First-principles data

Calculations on Ag5Zn [No. 8] with DFT-r2SCAN yield a distance to the convex hull of 13 meV per atom, a cohesive energy of 2.64 eV per atom, a DOS at the Fermi level of 0.26 per eV per atom, a band-structure Sommerfeld coefficient γ_band of 3.66 mJ/(mol K²) and a theoretical density of 9.99 g cm⁻³.
When PbYb2Se4 (Pnma) is measured, the density is 7.776 g/cm³ (orthorhombic, calculated from X-ray cell). With r2SCAN+rVV10, we obtain for PbYb2Se4 [No. 62] a distance to the convex hull of 70 meV per atom, a cohesive energy of 4.13 eV per atom, a DOS at the Fermi level of 0.70 per eV per atom, a band-structure Sommerfeld coefficient γ_band of 11.48 mJ/(mol K²), a theoretical density of 7.71 g cm⁻³ and a formation energy per atom including spin-orbit coupling of -1.494 eV per atom.
With PBEsol+DMFT, we obtain for Sr2NiCuSb2 [No. 187] a coefficient of the T-linear term in the electronic heat capacity of 15.696 mJ/(mol K²).
Calculations on La2Sc3Rh2 [No. 12] with DFT-r2SCAN yield a distance to the convex hull of 68 meV per atom, a cohesive energy of 4.96 eV per atom, a DOS at the Fermi level of 0.97 per eV per atom, a band-structure Sommerfeld coefficient γ_band of 16.03 mJ/(mol K²) and a theoretical density of 6.00 g cm⁻³.
Calculations on Na2U2SiO8F2 [No. 141] with DFT-r2SCAN yield a vibrational entropy S_vib at T = 50 K of 38 J/(mol K), a vibrational entropy S_vib at T = 100 K of 114 J/(mol K), a vibrational entropy S_vib at T = 200 K of 253 J/(mol K), a vibrational entropy S_vib at T = 298 K of 360 J/(mol K), a vibrational entropy S_vib at T = 600 K of 585 J/(mol K) and a vibrational entropy S_vib at T = 1000 K of 765 J/(mol K).
With DFT-r2SCAN, we obtain for DyAgSn [P63mc] a constant-volume heat capacity at 50 K of 36.9 J/(mol K), a constant-volume heat capacity at 100 K of 60.6 J/(mol K), a constant-volume heat capacity at 200 K of 70.8 J/(mol K), a constant-volume heat capacity at 298 K of 72.9 J/(mol K), a constant-volume heat capacity at 600 K of 74.4 J/(mol K) and a constant-volume heat capacity at 1000 K of 74.7 J/(mol K).
With r2SCAN+rVV10, we obtain for Ba3TaAs3O [Pnma] a vibrational entropy S_vib at T = 50 K of 52.8 J/(mol K), a vibrational entropy S_vib at T = 100 K of 132.0 J/(mol K), a vibrational entropy S_vib at T = 200 K of 242.4 J/(mol K), a vibrational entropy S_vib at T = 298 K of 314.4 J/(mol K), a vibrational entropy S_vib at T = 600 K of 448.8 J/(mol K) and a vibrational entropy S_vib at T = 1000 K of 548.8 J/(mol K).
As measured, In (I4/mmm) has a Sommerfeld coefficient of 1.67 mJ/(mol K²). As measured, In (distorted ccp, I4/mmm) has a density of 7.31 g/cm³. As measured, In (tetragonal, I4/mmm) has a cohesive energy of 2.52 eV per atom. With DFT-r2SCAN, we obtain for In [No. 64] a distance to the convex hull of 0.0 meV per atom, a cohesive energy of 2.42 eV per atom, a DOS at the Fermi level of 0.22 per eV per atom, a band-structure Sommerfeld coefficient γ_band of 0.52 mJ/(mol K²) and a theoretical density of 6.60 g cm⁻³.
With r2SCAN+U, we obtain for Fe2V2O7 [No. 12] a vibrational entropy S_vib at T = 50 K of 20 J/(mol K), a vibrational entropy S_vib at T = 100 K of 65 J/(mol K), a vibrational entropy S_vib at T = 200 K of 156 J/(mol K), a vibrational entropy S_vib at T = 298 K of 232 J/(mol K), a vibrational entropy S_vib at T = 600 K of 395 J/(mol K) and a vibrational entropy S_vib at T = 1000 K of 527 J/(mol K).
With DFT-r2SCAN, we obtain for DyRh3C [Pm-3m] a distance to the convex hull of 17 meV per atom, a DOS at the Fermi level of 0.10 per eV per atom, a band-structure Sommerfeld coefficient γ_band of 1.15 mJ/(mol K²) and a theoretical density of 11.28 g cm⁻³.
Calculations on Ir5Sn7 [No. 107] with DFT-r2SCAN yield a vibrational entropy S_vib at T = 50 K of 59 J/(mol K), a vibrational entropy S_vib at T = 100 K of 179 J/(mol K), a vibrational entropy S_vib at T = 200 K of 354 J/(mol K), a vibrational entropy S_vib at T = 298 K of 467 J/(mol K), a vibrational entropy S_vib at T = 600 K of 672 J/(mol K) and a vibrational entropy S_vib at T = 1000 K of 823 J/(mol K).
Calculations on HfFe6Al6 [No. 71] with DFT-r2SCAN yield a distance to the convex hull of 0.0 meV per atom, a cohesive energy of 4.63 eV per atom, a DOS at the Fermi level of 0.41 per eV per atom, a band-structure Sommerfeld coefficient γ_band of 12.7 mJ/(mol K²), a theoretical density of 6.35 g cm⁻³ and a formation energy per atom including spin-orbit coupling of -0.330 eV per atom.